| crystal | space group | case | functional | remark | result |
|---|---|---|---|---|---|
| AgCuCdSiSe₄ | I4̄, no. 82 | chromium on the copper site (CrCu) | r2SCAN with HSE06 band edges | further charges may be stable | donor level (1+/0) above E_v 0.95 eV; donor level (1+/0) below E_c 0.42 eV |
| Mg₂InPN₄ | Pmn2₁, no. 31 | native nitrogen interstitial (Nᵢ) | r2SCAN with HSE06 band edges | - | double donor level (2+/1+) above E_v 0.54 eV; double donor level (2+/1+) below E_c 2.68 eV; donor level (1+/0) above E_v 1.12 eV; donor level (1+/0) below E_c 2.09 eV; acceptor level (0/1−) above E_v 2.47 eV; acceptor level (0/1−) below E_c 0.75 eV |
| diamond-cubic germanium | Fd3̄m, no. 227 | complex of an oxygen interstitial and a germanium vacancy (Oᵢ–V_Ge) | HSE06 | - | acceptor level (0/1−) above E_v 0.30 eV; acceptor level (0/1−) below E_c 0.45 eV; double acceptor level (1−/2−) above E_v 0.58 eV; double acceptor level (1−/2−) below E_c 0.17 eV |
| CaMg2Bi2 | P-3m1 | interstitial Bi | HSE06 | further charges may be stable | triple donor level (3+/2+) above E_v 0.12 eV; triple donor level (3+/2+) below E_c 1.00 eV; double donor level (2+/1+) above E_v 0.19 eV; double donor level (2+/1+) below E_c 0.93 eV; transition level (1+/1−) above E_v 0.51 eV; transition level (1+/1−) below E_c 0.61 eV |
| Ba3InSe4Br | I4/mcm | K on Ba's site, site 8h at 0.15 0.65 0 | r2SCAN+rVV10 with HSE06 band edges | further charges may be stable | donor level (1+/0) above E_v 0.51 eV; donor level (1+/0) below E_c 2.64 eV; acceptor level (0/1−) above E_v 0.66 eV; acceptor level (0/1−) below E_c 2.49 eV |
| zirconium(IV) oxide | Pca2₁, no. 29 | calcium on the zirconium site (CaZr) | r2SCAN with HSE06 band edges | further charges may be stable | acceptor level (0/1−) above E_v 0.98 eV; acceptor level (0/1−) below E_c 4.51 eV; double acceptor level (1−/2−) above E_v 1.02 eV; double acceptor level (1−/2−) below E_c 4.48 eV |
| RhGeTe | Pbca, no. 61 | arsenic on the tellurium site (AsTe) | r2SCAN with HSE06 band edges | - | acceptor level (0/1−) above E_v 0.01 eV; acceptor level (0/1−) below E_c 0.65 eV |
| Y₂MoO₃(SeO₃)₃ | P1̄, no. 2 | yttrium-on-molybdenum antisite defect (YMo) | DD-RSH-CAM | - | transition level (2+/1−) above E_v 2.66 eV; transition level (2+/1−) below E_c 2.71 eV; transition level (1−/3−) above E_v 4.10 eV; transition level (1−/3−) below E_c 1.27 eV |
| distrontium stannate | Cmce, no. 64 | tin-on-strontium antisite defect (SnSr) | r2SCAN with HSE06 band edges | further charges may be stable | transition level (2+/0) above E_v 2.41 eV; transition level (2+/0) below E_c 2.19 eV |
| amorphous O₀.₆₂₅Al₀.₂₅Hf₀.₁₂₅ | - | tin on the hafnium site (SnHf), site-averaged | HSE06 | this method failed its lab check; a learned potential made the glass; the carrier often lies away from the defect | donor level (1+/0) above E_v 0.92 eV; donor level (1+/0) below E_c 4.81 eV |
| distrontium divanadate | C2/m, no. 12 | hydrogen interstitial (Hᵢ) | r2SCAN with HSE06 band edges | - | donor level (1+/0) above E_v 3.42 eV; donor level (1+/0) below E_c 1.48 eV; acceptor level (0/1−) above E_v 4.69 eV; acceptor level (0/1−) below E_c 0.20 eV |
| ordered ZnSe₀.₅S₀.₅ | R3m, no. 160 | nitrogen on the sulfur site (NS) | r2SCAN with HSE06 band edges | - | acceptor level (0/1−) above E_v 0.10 eV; acceptor level (0/1−) below E_c 2.51 eV |
| calcium ferrite-type MgAl2O4 | Pnma | interstitial O | HSE06 | - | transition level (2+/0) above E_v 0.33 eV; transition level (2+/0) below E_c 6.80 eV; transition level (0/2−) above E_v 4.07 eV; transition level (0/2−) below E_c 3.07 eV |
| In2AsP | I-42d | Mg on In's site | DD-RSH-CAM | - | acceptor level (0/1−) above E_v 0.03 eV; acceptor level (0/1−) below E_c 0.94 eV |
| Cu₃In₂GaSe₆ | C2, no. 5 | magnesium on the indium site (MgIn), position 2a, x/a = 0, y/b = 0.5, z/c = 0 | r2SCAN with HSE06 band edges | - | acceptor level (0/1−) above E_v 0.04 eV; acceptor level (0/1−) below E_c 0.91 eV |
| MgZrIrIn | F4̄3m, no. 216 | boron on the indium site (BIn) | HSE06 | - | acceptor level (0/1−) above E_v 0.95 eV; acceptor level (0/1−) below E_c 0.16 eV |